| Compound | Symmetry | Theory | Result |
|---|---|---|---|
| Sc4Ru | I4/m, tetragonal | DFT-PBEsol | unit cell volume (10 atoms) 207.5 Å³ |
| Ga3BSb4 | R3m, rhombohedral | PET-OMat-S (machine-learned potential) | unit cell volume (hexagonal axes, 24 atoms) 647.5 Å³; volume per atom 26.98 Å³ |
| Sn2Si3Ge2C | Pm, monoclinic | DFT (r2SCAN) | unit cell volume 169.6 Å³; number of atoms in the cell 8; volume per atom 21.20 Å³ |
| Co3GeTe4 | I-42m | DFT (r2SCAN) | unit cell volume (Z = 2) 429.3 Å³ |
| TaI2Br3 | Pmmn, orthorhombic | r²SCAN+rVV10 | unit cell volume (12 atoms) 480.4 Å³ |
| Ca2Zn4AlGe3 | P-4m2 | DFT (r2SCAN) | unit cell volume (10 atoms) 188.9 Å³ |
| EuMgPt | Pnma, orthorhombic | DFT (r2SCAN) | unit cell volume (12 atoms) 272.2 Å³; volume per atom 22.68 Å³ |
| Li2YScC2 | F-43m | DFT (r2SCAN) | unit cell volume 1333 Å³; number of formula units Z 16; volume per atom 13.89 Å³ |
| M'-type YTaO4 | - | DFT (r2SCAN) | unit cell volume 147.7 Å³; number of formula units Z 2 |
| ordered Si0.5Ge2.5N4 | Cc, monoclinic | DFT-PBEsol | unit cell volume (56 atoms) 677.2 Å³ |
| ordered Sb2Te0.5Se2.5 | Cm, monoclinic | PET-OMat-S+D3(BJ) (machine-learned potential) | unit cell volume (20 atoms) 547.9 Å³ |
| Pb2SnTiO6 | P4mm | DFT-PBE | unit cell volume (Z = 1) 138.4 Å³ |